Simulation summary

Crystal & Symmetry & Theory & Remark & Result \\
\hline
Li3YNp2Se6 & C2/m & r2SCAN & - & volume of the unit cell (Z = 2) 580.8 Å³ \\
tetragonal Mn3PtNi4 & No. 139 & SevenNet-0 (machine-learned potential) & doubtful: it relaxed to a cell whose proportions differ from the given one's by over 8% & conventional cell volume 202.6 Å³; number of atoms in the cell 16 \\
ZrSnS4 & P2/m & rev-vdW-DF2 & - & cell volume V 137.5 Å³; number of atoms in the cell 6 \\
cotunnite (plumbous chloride) & - & PBEsol & - & unit cell volume 307.2 Å³; number of atoms in the cell 12 \\
tetragonal InGaSb2N4 & No. 82 & PET-OMAD-S (machine-learned potential) & - & conventional cell volume 252.3 Å³; number of formula units Z 2; volume per atom 15.77 Å³ \\
tetragonal NbV4Pt5 & No. 123 & PBEsol & - & conventional cell volume 141.9 Å³; number of atoms in the cell 10 \\
monoclinic Ga5AlN2As4 & No. 8 & r2SCAN & - & unit cell volume 441.0 Å³; number of formula units Z 2 \\
SnGeSi & C2/m & PBEsol & - & cell volume V (Z = 4) 303.1 Å³ \\